Crystal  Space group  Functional  Bulk elastic modulus [GPa]  expt.
BiIn$_{2}$O$_{8}$W  Cmmm  DFT (r2SCAN)  169  -
CoF$_{6}$Na$_{2}$Zn  P2$_{1}$/c  r2SCAN+U  78  -
CuMgS$_{2}$  P3m1  PET-MAD-S 1.6 (machine-learned potential)  65  -
MgPbSrH6  P3m1, #156  PET-MAD-S 1.6 (machine-learned potential)  30  -
B$_{2}$MoSc  Amm2  DFT (r2SCAN)  205  -
CuLa$_{2}$Rh  Amm2  DFT (r2SCAN)  67  -
CrFeGeMn  F$\bar{4}$3m  DFT (r2SCAN)  136  -
Pt8AlSnGe6  Pm  DFT (r2SCAN)  158  -
ordered Sn$_{0.4}$Si$_{0.1}$Ge$_{0.5}$  Cm  SevenNet-0 (machine-learned potential)  46  -
C$_{2}$Ga$_{2}$Mo$_{3}$Zr  P3m1  SevenNet-l3i5 (machine-learned potential)  157  -
AuPdZn$_{4}$  C2/m  DFT (r2SCAN)  128  -
B$_{10}$NiY$_{2}$  Pbam  DFT (r2SCAN)  193  -
ThCr2Si2-type Co$_{2}$Si$_{2}$Sr  I4/mmm  DFT (PBEsol)  90  -
BiCoCuIn  Pmc2$_{1}$  PET-OMat-S (machine-learned potential)  71  -
Al$_{3}$Ge$_{2}$Hf$_{3}$Ir  P$\bar{6}$2m  DFT (r2SCAN)  140  -
Ba$_{2}$S$_{4}$Si  P2$_{1}$/m  DFT (PBEsol)  33  -
rock-salt MgS  Fm$\bar{3}$m  r2SCAN+rVV10  82  bulk modulus 78.9 GPa
C$_{16}$H$_{14}$N$_{2}$OS  P2$_{1}$  r2SCAN+rVV10  12  -
S$_{2}$Sb  C2/m  r2SCAN+rVV10  34  -
Nb3Fe3Si2  R-3m  DFT (r2SCAN)  179  -
Dy$_{2}$O$_{4}$Sr  Pnma  DFT (r2SCAN)  122  -
BRh$_{2}$Zn  Cmcm  DFT (r2SCAN)  224  -
AlCo$_{2}$Fe  P4/mmm  DFT (r2SCAN)  199  -
IrLa$_{5}$Se$_{4}$  I4/mmm  DFT (r2SCAN)  70  -
φ-AgIn$_{2}$  I4/mcm  DFT (r2SCAN)  61  -
Co$_{3}$Si  Cmcm  DFT (PBEsol)  251  -
Al$_{2}$GeO$_{5}$  Cmcm  DFT (r2SCAN)  217  -
GaLiNiRh  F$\bar{4}$3m  DFT (LDA)  171  -
Ga$_{2}$O$_{10}$SbSr$_{2}$Ta  P$\bar{1}$  DFT (r2SCAN)  113  -
Na4BaSb2  R-3m  r2SCAN+rVV10  25  -
CaMg$_{4}$Pd$_{2}$  P4$_{2}$/mnm  DFT (PBEsol)  56  -
Se$_{2}$SrTe  Pmn2$_{1}$  r2SCAN+rVV10  29  -